First-principles data

We ran DFT-PBEsol on Hf5Te6Ti in P-62m, hexagonal and found that its volume of the unit cell (12 atoms) is 268.3 Å³ and its volume per atom is 22.36 Å³.